1. In2Se3-oct on TeO2: r²SCAN+rVV10 interlayer binding energy 13.5 meV/Å², d_interlayer 3.15 Å, dipole-induced potential step at the interface 0.0644 eV
2. PtSeTe/PdSe2 heterobilayer: r²SCAN+rVV10 interlayer binding energy 15.92 meV/Å², d_interlayer 3.42 Å, dipole-induced potential step at the interface -0.128 eV
3. PbO/MoS2 heterobilayer: r²SCAN+rVV10 interlayer binding energy 14.2 meV/Å², d_interlayer 3.53 Å, dipole-induced potential step at the interface -0.310 eV
4. CdCl2/Bi2Se3 heterobilayer: r²SCAN+rVV10 interlayer binding energy 10.5 meV/Å², d_interlayer 3.41 Å, dipole-induced potential step at the interface -0.0652 eV
5. In2Se3-tet/MoSeTe heterobilayer: r²SCAN+rVV10 interlayer binding energy 14.26 meV/Å², d_interlayer 3.753 Å, dipole-induced potential step at the interface 0.04 eV
6. MgI2/PdSe2 heterobilayer: r²SCAN+rVV10 interlayer binding energy 10.8 meV/Å², d_interlayer 3.53 Å, dipole-induced potential step at the interface -0.132 eV
7. HfNCl/PtSe2 heterobilayer: r²SCAN+rVV10 interlayer binding energy 12.91 meV/Å², d_interlayer 3.46 Å, dipole-induced potential step at the interface -0.104 eV
8. arsenene on WSi2N4: r²SCAN+rVV10 interlayer binding energy 15.26 meV/Å², d_interlayer 3.524 Å, dipole-induced potential step at the interface 0.175 eV
9. TeO2/phosphorene heterobilayer: r²SCAN+rVV10 interlayer binding energy 16.71 meV/Å², d_interlayer 3.14 Å, dipole-induced potential step at the interface -0.079 eV
10. PtSeTe/HfSSe heterobilayer: r²SCAN+rVV10 (remark: unreliable, as it has next to no gap) interlayer binding energy 14.56 meV/Å², d_interlayer 3.618 Å, dipole-induced potential step at the interface -0.159 eV
11. SnSe2/HfS3 heterobilayer: r²SCAN+rVV10 interlayer binding energy 14.82 meV/Å², d_interlayer 3.382 Å, dipole-induced potential step at the interface 0.084 eV
12. MoSSe on PtTeS: r²SCAN+rVV10 interlayer binding energy 16.8 meV/Å², d_interlayer 3.34 Å